DFT results

compound & space group & theory & remark & result \\
\hline
HfTa3NbC5 & Imm2 & PET-OMat-S (machine-learned potential) & - & unit cell volume 229.9 Å³; number of formula units Z 2; volume per atom 11.50 Å³ \\
In2GaSe2S & Cm & PBE+D3(BJ) & - & unit cell volume 638.2 Å³; number of atoms in the cell 24; volume per atom 26.59 Å³ \\
Hf5Sn3N & P63/mcm & DFT (PBEsol) & - & unit cell volume (Z = 2) 336.6 Å³ \\
Hf2ZrNbN4 & I-4m2 & WC & - & unit cell volume (Z = 2) 181.9 Å³ \\
Cd2STe & P3m1 & SCAN & - & unit cell volume 118.5 Å³; number of formula units Z 1 \\
Ni3Ag3Sn2 & Amm2 & DFT (PBEsol) & - & unit cell volume (Z = 2) 244.5 Å³ \\
α-silver gallium oxide & R-3m & SevenNet-0 (machine-learned potential) & - & unit cell volume (hexagonal axes, 12 atoms) 150.6 Å³; volume per atom 12.55 Å³ \\
TaW & Cmmm & DFT (r2SCAN) & - & unit cell volume (Z = 2) 67.40 Å³ \\
RuSi2 & Fm-3m & DFT (LDA) & - & unit cell volume (Z = 4) 177.3 Å³ \\
HfGe2Si3N8 & Cm & DFT (PBEsol) & - & unit cell volume (28 atoms) 272.6 Å³ \\
Nb5GaSn2 & C2/c & DFT (PBEsol) & doubtful: it relaxed to a cell whose proportions differ from the given one's by over 8% & unit cell volume 574.0 Å³; number of atoms in the cell 32 \\
thortveitite-type calcium pyroarsenate & - & MACE-MPA-0 (machine-learned potential) & - & unit cell volume (22 atoms) 329.9 Å³ \\